Within r2SCAN+rVV10, C₄O₈N₈Cl₄ [P2₁/c] is found to have a unit cell volume (48 atoms) of 661.4 Å³.
MgZn2Se3 [P3m1] was studied in LDA, where its unit cell volume (6 atoms) equals 138.6 Å³.
TaMnCo₂ [P4/mmm] was studied in r²SCAN, where its unit cell volume (Z = 1) equals 53.08 Å³.
PtGe2 [Fm-3m] was studied in rev-vdW-DF2, where its cell volume V equals 227.3 Å³ and its number of atoms in the cell equals 12.
Within r²SCAN, CaAuSb [P63mc] is found to have a cell volume V of 150.9 Å³ and a number of atoms in the cell of 6.
Within MACE-MPA-0 (machine-learned potential), ZrPtGa [P6₃/mmc] is found to have a unit cell volume (6 atoms) of 105.0 Å³.
Sr2Re3O12Cl [P-1] was studied in r²SCAN, where its volume of the unit cell equals 697.7 Å³ and its number of formula units Z equals 2.
Within PET-OMat-S (machine-learned potential), CaFe2S4 [I41/amd] is found to have a volume of the conventional unit cell (28 atoms) of 509.1 Å³.
CuZnGa₄ [I4/mcm] was studied in r²SCAN, where its unit cell volume (Z = 4) equals 383.5 Å³ and its volume per atom equals 15.98 Å³.
C₁₈H₁₃N₅ [P-1] was studied in r2SCAN+rVV10, where its conventional cell volume (72 atoms) equals 716.4 Å³.
Within HSE06, In3AlP4 [R3m] is found to have a unit-cell volume (hexagonal axes) of 583.9 Å³ and a number of atoms in the cell of 24.
RbK₄AuBi₂ [R-3m] was studied in MS1, where its cell volume (hexagonal axes, Z = 3) equals 969.7 Å³.
VMnFeGa [F-43m] was studied in SevenNet-0 (machine-learned potential), where its volume of the unit cell (16 atoms) equals 191.0 Å³.
Within rev-vdW-DF2, SiSe₂ [Pa-3] is found to have a conventional cell volume of 237.6 Å³ and a number of formula units Z of 4.
AgCo3Al4 [P4/mmm] was studied in r²SCAN, where its unit-cell volume (8 atoms) equals 99.76 Å³ and its volume per atom equals 12.47 Å³.
Within r²SCAN, SrPd₂Si [Pmmn] is found to have a unit cell volume of 170.0 Å³, a number of formula units Z of 2 and a volume per atom of 21.25 Å³.
Al₂NP [P3m1] was studied in r²SCAN, where its unit cell volume equals 59.77 Å³ and its number of formula units Z equals 1.
Zr₂CoNi [Amm2] was studied in r²SCAN, where its unit cell volume (8 atoms) equals 130.0 Å³.
Within Stillinger-Weber (force field), Hg₂SeTe [R3m] is found to have a unit-cell volume (hexagonal axes) of 370.1 Å³ and a number of formula units Z of 3.
Within r²SCAN, ThNi [Pnma] is found to have a conventional cell volume (Z = 4) of 170.5 Å³.
Within PBE+U, Mn₂ZnAs₂ [P-3m1] is found to have a unit-cell volume of 102.2 Å³ and a number of formula units Z of 1.
Na5UO5 [C2/m] was studied in r2SCAN+U, where its volume of the unit cell equals 313.5 Å³ and its number of formula units Z equals 2.
Within AM05, Li3CuAgO4 [Cm] is found to have a cell volume V (Z = 2) of 187.8 Å³.
Within r²SCAN, Rb₂ZrI₆ [Fm-3m] is found to have a unit-cell volume (Z = 4) of 1595 Å³ and a volume per atom of 44.31 Å³.